Within DFT-HSE06, the Nb-Rh-Cu-Al compound Nb₂RhCu₃Al₂ (P3m1) is found to have a conventional cell volume of 116.8 Å³ and a number of atoms in the cell of 8.
Within optB86b-vdW, scheelite lutetium vanadate is found to have a cell volume V of 273.6 Å³ and a number of atoms in the cell of 24.
alpha-molybdenum monoboride was studied in DFT-r2SCAN, where its conventional cell volume equals 164.7 Å³ and its number of formula units Z equals 8.
the Mg-Ir-Au-In compound Mg₄IrAuIn₂ (P6̄m2) was studied in vdW-DF3-opt1, where its unit cell volume equals 158.5 Å³, its number of formula units Z equals 1 and its volume per atom equals 19.81 Å³.
Within r²SCAN+U, Cu₆In₃Lu₂O₁₂Sc (R3̄) is found to have a unit cell volume (hexagonal axes, 72 atoms) of 993.6 Å³.
platinum selenide (PtSe₄) (P2₁/c) was studied in r²SCAN+rVV10, where its volume of the conventional unit cell (Z = 2) equals 227.5 Å³ and its volume per atom equals 22.75 Å³.
TaCo6Ti5 (Cmmm) was studied in DFT-PBEsol, where its volume of the unit cell equals 309.2 Å³, its number of atoms in the cell equals 24 and its volume per atom equals 12.88 Å³.
Within AFQMC, rubidium barium phosphide (RbBaP) (F4̄3m) is found to have a unit-cell volume of 460.4 Å³ and a number of atoms in the cell of 12.
cesium sodium copper sulfide (CsNaCu₆S₄) (Cmcm) was studied in DFT-r2SCAN, where its unit-cell volume (48 atoms) equals 864.0 Å³.
barium calcium oxide (Ba₃Ca₄O₇) (Immm) was studied in rigid-ion Morse (force field), where its unit cell volume equals 465.1 Å³, its number of atoms in the cell equals 28 and its volume per atom equals 16.61 Å³.
Within SevenNet-0 (machine-learned potential), MgLu2O4 (Cmce) is found to have a cell volume (28 atoms) of 343.0 Å³ and a volume per atom of 12.25 Å³.
Cd5S4Se (R3m) was studied in HSE03, where its conventional cell volume (hexagonal axes, 30 atoms) equals 786.8 Å³ and its volume per atom equals 26.23 Å³.
Within DFT-PBE, molybdenum cobalt boride (MoCo₂B₄) (Immm) is found to have a cell volume V (Z = 2) of 115.3 Å³.
the Hf-Au-In compound HfAuIn (P4/nmm) was studied in DFT-r2SCAN, where its volume of the unit cell (6 atoms) equals 126.6 Å³.
Within MACE-MPA-0 (machine-learned potential), indium gallium aluminum phosphide (InGaAlP₃) (P3m1) is found to have a unit cell volume of 136.1 Å³ and a number of atoms in the cell of 6.
NpCoSb2 (P4/nmm) was studied in DFT-r2SCAN, where its unit-cell volume (8 atoms) equals 183.3 Å³.
Within DFT-r2SCAN, Y4Sb3Bi (Pmmm) is found to have a unit cell volume of 242.8 Å³ and a number of formula units Z of 1.
C₂SiTa (P6₃mc) was studied in DFT-PBEsol, where its unit-cell volume equals 97.20 Å³ and its number of formula units Z equals 2.
chromium ruthenium phosphide (Cr₃Ru₃P₂) (Pm) was studied in PET-MAD-S 1.6 (machine-learned potential), where its conventional cell volume (Z = 1) equals 101.0 Å³.
Within PBE0, alpha-YPS is found to have a unit cell volume (Z = 4) of 525.4 Å³.
lanthanum sulfofluoride (R3̄m) was studied in DFT-PBEsol, where its conventional cell volume (hexagonal axes, Z = 6) equals 405.5 Å³.
Within DFT-HSE06, C₂Mo₂NNb (Amm2) is found to have a unit-cell volume (12 atoms) of 124.0 Å³.
Within DFT-PBEsol, titanium indium chloride (TiInCl₆) (R3̄) is found to have a cell volume V (hexagonal axes) of 558.5 Å³, a number of formula units Z of 3 and a volume per atom of 23.27 Å³.
diantimony tritelluride (P3̄m1) was studied in CHGNet 0.3.0+D3(BJ) (machine-learned potential), where its unit cell volume (Z = 1) equals 157.6 Å³ and its volume per atom equals 31.51 Å³.
InAlAsP (P3m1) was studied in DFT-PBE, where its cell volume equals 99.76 Å³, its number of formula units Z equals 1 and its volume per atom equals 24.94 Å³.
Within PET-OMat-S (machine-learned potential), CuLuS₂SeSr (Cmcm) is found to have a cell volume of 542.3 Å³ and a number of formula units Z of 4.
the Ta-Co-Al compound Ta₄CoAl (P4/mcc) was studied in MACE-MPA-0 (machine-learned potential), where its volume of the unit cell equals 200.2 Å³ and its number of atoms in the cell equals 12.
SnP2Se6 (R3) was studied in DFT-r2SCAN, where its unit-cell volume (hexagonal axes) equals 747.6 Å³ and its number of formula units Z equals 3.
Within SOGGA, molybdenum nitride (Mo₄N₃) (R3̄m) is found to have a cell volume (hexagonal axes, 21 atoms) of 222.7 Å³.
Hf₂N₂S (P6₃/mmc) was studied in DFT-PBEsol, where its cell volume V (10 atoms) equals 138.4 Å³.
Within DFT-r2SCAN, Ba2Cu4Zn5 (C2/m) is found to have a unit cell volume of 445.7 Å³ and a number of formula units Z of 2.
Within HSE06+D3, Br₂₄GeH₃₂N₈Te₃ (Pm3̄m) is found to have a volume of the unit cell of 1157 Å³ and a number of formula units Z of 1.